First-principles data

MgPd7Sb2 (space group I4/mmm) / r2SCAN meta-GGA / imaginary dielectric function ε_2 (interband only) at 3 eV: 11 / imaginary dielectric function ε_2 (interband only) at 5 eV: 5.3
VSbO2 (space group C2/m) / r2SCAN+U / imaginary dielectric function ε_2 (interband only) at 0.5 eV: 24 / imaginary dielectric function ε_2 (interband only) at 0.75 eV: 23 / imaginary dielectric function ε_2 (interband only) at 1 eV: 17 / imaginary dielectric function ε_2 (interband only) at 1.25 eV: 11 / imaginary dielectric function ε_2 (interband only) at 1.5 eV: 7.5 / imaginary dielectric function ε_2 (interband only) at 2 eV: 4.1
Sr3Bi2O (space group Cmcm) / r2SCAN+rVV10 / imaginary dielectric function ε_2 (interband only) at 0.5 eV: 4.8 / imaginary dielectric function ε_2 (interband only) at 0.75 eV: 1.5 / imaginary dielectric function ε_2 (interband only) at 1 eV: 1.0 / imaginary dielectric function ε_2 (interband only) at 1.25 eV: 0.89 / imaginary dielectric function ε_2 (interband only) at 1.5 eV: 0.77 / imaginary dielectric function ε_2 (interband only) at 2 eV: 1.4
Sr2Mo3As3 (space group P-6m2) / r2SCAN meta-GGA / imaginary dielectric function ε_2 (interband only) at 0.5 eV: 6.4 / imaginary dielectric function ε_2 (interband only) at 0.75 eV: 4.7 / imaginary dielectric function ε_2 (interband only) at 1 eV: 7.6 / imaginary dielectric function ε_2 (interband only) at 1.25 eV: 7.8 / imaginary dielectric function ε_2 (interband only) at 1.5 eV: 8.6 / imaginary dielectric function ε_2 (interband only) at 2 eV: 15
CaCu2Zn10 (space group Fmmm) / r2SCAN meta-GGA / imaginary dielectric function ε_2 (interband only) at 0.5 eV: 150 / imaginary dielectric function ε_2 (interband only) at 0.75 eV: 74 / imaginary dielectric function ε_2 (interband only) at 1 eV: 49 / imaginary dielectric function ε_2 (interband only) at 1.25 eV: 29 / imaginary dielectric function ε_2 (interband only) at 1.5 eV: 24 / imaginary dielectric function ε_2 (interband only) at 2 eV: 21
VCr (space group Imma) / r2SCAN meta-GGA / imaginary dielectric function ε_2 (interband only) at 3 eV: 32 / imaginary dielectric function ε_2 (interband only) at 5 eV: 8.9
ErAuSn (space group P63mc) / r2SCAN meta-GGA / imaginary dielectric function ε_2 (interband only) at 3 eV: 16 / imaginary dielectric function ε_2 (interband only) at 5 eV: 7.6
Ti3Ru4In (space group R-3m) / r2SCAN meta-GGA / imaginary dielectric function ε_2 (interband only) at 0.5 eV: 34 / imaginary dielectric function ε_2 (interband only) at 0.75 eV: 9.0 / imaginary dielectric function ε_2 (interband only) at 1 eV: 8.6 / imaginary dielectric function ε_2 (interband only) at 1.25 eV: 18 / imaginary dielectric function ε_2 (interband only) at 1.5 eV: 27 / imaginary dielectric function ε_2 (interband only) at 2 eV: 37
Zr2Rh3Pt3 (space group Pmmm) / r2SCAN meta-GGA / imaginary dielectric function ε_2 (interband only) at 0.5 eV: 19 / imaginary dielectric function ε_2 (interband only) at 0.75 eV: 33 / imaginary dielectric function ε_2 (interband only) at 1 eV: 29 / imaginary dielectric function ε_2 (interband only) at 1.25 eV: 24 / imaginary dielectric function ε_2 (interband only) at 1.5 eV: 21 / imaginary dielectric function ε_2 (interband only) at 2 eV: 23
CeCm4N5 (space group R-3m) / r2SCAN meta-GGA / imaginary dielectric function ε_2 (interband only) at 0.5 eV: 16 / imaginary dielectric function ε_2 (interband only) at 0.75 eV: 8.9 / imaginary dielectric function ε_2 (interband only) at 1 eV: 7.5 / imaginary dielectric function ε_2 (interband only) at 1.25 eV: 8.8 / imaginary dielectric function ε_2 (interband only) at 1.5 eV: 8.9 / imaginary dielectric function ε_2 (interband only) at 2 eV: 7.7
TbCu2In (space group Fm-3m) / r2SCAN meta-GGA / imaginary dielectric function ε_2 (interband only) at 3 eV: 13 / imaginary dielectric function ε_2 (interband only) at 5 eV: 9.3
MgZr2Al (space group P4/mmm) / r2SCAN meta-GGA / imaginary dielectric function ε_2 (interband only) at 0.5 eV: 47 / imaginary dielectric function ε_2 (interband only) at 0.75 eV: 32 / imaginary dielectric function ε_2 (interband only) at 1 eV: 24 / imaginary dielectric function ε_2 (interband only) at 1.25 eV: 25 / imaginary dielectric function ε_2 (interband only) at 1.5 eV: 29 / imaginary dielectric function ε_2 (interband only) at 2 eV: 20
Mo2FeNi3 (space group P63/mmc) / r2SCAN meta-GGA / imaginary dielectric function ε_2 (interband only) at 3 eV: 25 / imaginary dielectric function ε_2 (interband only) at 5 eV: 7.6
Hf2Al6Si (space group C2/m) / r2SCAN meta-GGA / imaginary dielectric function ε_2 (interband only) at 0.5 eV: 77 / imaginary dielectric function ε_2 (interband only) at 0.75 eV: 57 / imaginary dielectric function ε_2 (interband only) at 1 eV: 52 / imaginary dielectric function ε_2 (interband only) at 1.25 eV: 50 / imaginary dielectric function ε_2 (interband only) at 1.5 eV: 40 / imaginary dielectric function ε_2 (interband only) at 2 eV: 29
La2MgAg3Al4 (space group P-4m2) / r2SCAN meta-GGA / imaginary dielectric function ε_2 (interband only) at 3 eV: 9.2 / imaginary dielectric function ε_2 (interband only) at 5 eV: 7.0
LaNi4Cu (space group P-6m2) / r2SCAN meta-GGA / imaginary dielectric function ε_2 (interband only) at 0.5 eV: 57 / imaginary dielectric function ε_2 (interband only) at 0.75 eV: 48 / imaginary dielectric function ε_2 (interband only) at 1 eV: 47 / imaginary dielectric function ε_2 (interband only) at 1.25 eV: 40 / imaginary dielectric function ε_2 (interband only) at 1.5 eV: 35 / imaginary dielectric function ε_2 (interband only) at 2 eV: 22
MgCu4ZnAl2 (space group P4/mmm) / r2SCAN meta-GGA / imaginary dielectric function ε_2 (interband only) at 3 eV: 19 / imaginary dielectric function ε_2 (interband only) at 5 eV: 5.4
Y2CoCuGe4 (space group Amm2) / r2SCAN meta-GGA / imaginary dielectric function ε_2 (interband only) at 0.5 eV: 64 / imaginary dielectric function ε_2 (interband only) at 0.75 eV: 43 / imaginary dielectric function ε_2 (interband only) at 1 eV: 28 / imaginary dielectric function ε_2 (interband only) at 1.25 eV: 26 / imaginary dielectric function ε_2 (interband only) at 1.5 eV: 22 / imaginary dielectric function ε_2 (interband only) at 2 eV: 19
Y2Pd4Ga3 (space group Cmce) / r2SCAN meta-GGA / imaginary dielectric function ε_2 (interband only) at 3 eV: 11 / imaginary dielectric function ε_2 (interband only) at 5 eV: 7.1
Ca4InSi (space group C2/c) / r2SCAN meta-GGA / imaginary dielectric function ε_2 (interband only) at 0.5 eV: 21 / imaginary dielectric function ε_2 (interband only) at 0.75 eV: 39 / imaginary dielectric function ε_2 (interband only) at 1 eV: 31 / imaginary dielectric function ε_2 (interband only) at 1.25 eV: 26 / imaginary dielectric function ε_2 (interband only) at 1.5 eV: 23 / imaginary dielectric function ε_2 (interband only) at 2 eV: 12
CaScZrIr2 (space group I-4m2) / r2SCAN meta-GGA / imaginary dielectric function ε_2 (interband only) at 0.5 eV: 39 / imaginary dielectric function ε_2 (interband only) at 0.75 eV: 26 / imaginary dielectric function ε_2 (interband only) at 1 eV: 16 / imaginary dielectric function ε_2 (interband only) at 1.25 eV: 16 / imaginary dielectric function ε_2 (interband only) at 1.5 eV: 16 / imaginary dielectric function ε_2 (interband only) at 2 eV: 18
Ba2Zn2Al (space group C2/m) / r2SCAN meta-GGA / imaginary dielectric function ε_2 (interband only) at 3 eV: 8.9 / imaginary dielectric function ε_2 (interband only) at 5 eV: 3.8
As2Te (space group P-3m1) / r2SCAN+rVV10 / imaginary dielectric function ε_2 (interband only) at 0.5 eV: 40 / imaginary dielectric function ε_2 (interband only) at 0.75 eV: 49 / imaginary dielectric function ε_2 (interband only) at 1 eV: 55 / imaginary dielectric function ε_2 (interband only) at 1.25 eV: 63 / imaginary dielectric function ε_2 (interband only) at 1.5 eV: 58 / imaginary dielectric function ε_2 (interband only) at 2 eV: 47
SrLaMg4Pt2 (space group Amm2) / r2SCAN meta-GGA / imaginary dielectric function ε_2 (interband only) at 3 eV: 8.8 / imaginary dielectric function ε_2 (interband only) at 5 eV: 4.1
Sc2Pd8P (space group Immm) / r2SCAN meta-GGA / imaginary dielectric function ε_2 (interband only) at 3 eV: 18 / imaginary dielectric function ε_2 (interband only) at 5 eV: 11
Rh2TaAl (space group I4/mmm) / r2SCAN meta-GGA / imaginary dielectric function ε_2 (interband only) at 0.5 eV: 30 / imaginary dielectric function ε_2 (interband only) at 0.75 eV: 23 / imaginary dielectric function ε_2 (interband only) at 1 eV: 19 / imaginary dielectric function ε_2 (interband only) at 1.25 eV: 20 / imaginary dielectric function ε_2 (interband only) at 1.5 eV: 20 / imaginary dielectric function ε_2 (interband only) at 2 eV: 19
Ta3AlC2 MAX phase / r2SCAN meta-GGA / imaginary dielectric function ε_2 (interband only) at 0.5 eV: 41 / imaginary dielectric function ε_2 (interband only) at 0.75 eV: 32 / imaginary dielectric function ε_2 (interband only) at 1 eV: 30 / imaginary dielectric function ε_2 (interband only) at 1.25 eV: 24 / imaginary dielectric function ε_2 (interband only) at 1.5 eV: 22 / imaginary dielectric function ε_2 (interband only) at 2 eV: 36
TiMoSi4 (space group C2/m) / r2SCAN meta-GGA / imaginary dielectric function ε_2 (interband only) at 3 eV: 15 / imaginary dielectric function ε_2 (interband only) at 5 eV: 18
HfAgAuZn (space group F-43m) / r2SCAN meta-GGA / imaginary dielectric function ε_2 (interband only) at 3 eV: 13 / imaginary dielectric function ε_2 (interband only) at 5 eV: 11
CaPt2Zn3 (space group Cmcm) / r2SCAN meta-GGA / imaginary dielectric function ε_2 (interband only) at 0.5 eV: 89 / imaginary dielectric function ε_2 (interband only) at 0.75 eV: 60 / imaginary dielectric function ε_2 (interband only) at 1 eV: 31 / imaginary dielectric function ε_2 (interband only) at 1.25 eV: 19 / imaginary dielectric function ε_2 (interband only) at 1.5 eV: 16 / imaginary dielectric function ε_2 (interband only) at 2 eV: 11
La6Sb3As2P (space group C2/m) / r2SCAN+rVV10 / imaginary dielectric function ε_2 (interband only) at 0.5 eV: 8.1 / imaginary dielectric function ε_2 (interband only) at 0.75 eV: 12 / imaginary dielectric function ε_2 (interband only) at 1 eV: 11 / imaginary dielectric function ε_2 (interband only) at 1.25 eV: 10 / imaginary dielectric function ε_2 (interband only) at 1.5 eV: 11 / imaginary dielectric function ε_2 (interband only) at 2 eV: 8.1
Mg5In4Bi (space group P4/mmm) / r2SCAN meta-GGA / imaginary dielectric function ε_2 (interband only) at 0.5 eV: 158 / imaginary dielectric function ε_2 (interband only) at 0.75 eV: 45 / imaginary dielectric function ε_2 (interband only) at 1 eV: 18 / imaginary dielectric function ε_2 (interband only) at 1.25 eV: 11 / imaginary dielectric function ε_2 (interband only) at 1.5 eV: 8.3 / imaginary dielectric function ε_2 (interband only) at 2 eV: 15